First-principles data

Ba4GaO (Pmn21), (110) surface, 12.4 Å thick layer
functional: hybrid DFT (HSE06)
electron work function: 2.4 eV

RbAu3Sn4 (P4/mmm), (113) surface
functional: DFT (r2SCAN)
electron work function: 3.5 eV

CaNi4Ga2 (P42/mnm), (210) surface, no spin
functional: DFT (r2SCAN)
electron work function: 3.5 eV

YFeRu (Imma), (011) surface
functional: DFT (r2SCAN)
electron work function: 2.8 eV

RuAl2 (I4/mmm), (101) surface, 11.7 Å thick layer
functional: DFT-PBEsol
remark: doubtful
electron work function: 4.3 eV

Nb5Ge3 (I4/mcm), (111) surface
functional: DFT (r2SCAN)
electron work function: 4.2 eV

FeCo6Al5 (Cmmm), (001) surface, terminated by a half layer of Al, with 3 Co beneath
functional: DFT (r2SCAN)
electron work function: 3.7 eV

Mn2Be (I4/mcm), (111) surface
functional: DFT (r2SCAN)
electron work function: 4.1 eV